formula  symmetry  theory  remark  net moment [μB/formula unit]
Rb4U3O10  Cmmm  r2SCAN+U  -  1.00
Lu4RhCd  F-43m  DFT-r2SCAN  -  0.00
RhCo3Ag3Pt  P-4m2  WC  another spin order may be lower  6.69
CsPuF3  C2/m  DFT-r2SCAN  -  0.00
ZrO2 (zirconium(IV) oxide)  I4/m  DFT-PBE  -  0.00
Li2MgCdAs2  P-4m2  DFT-HSE06  -  0.00
La3ScAs4  R3m  r2SCAN+rVV10  -  0.00
Ti4CoAl7  Pmmm  DFT-PBEsol  not the ground state  0.94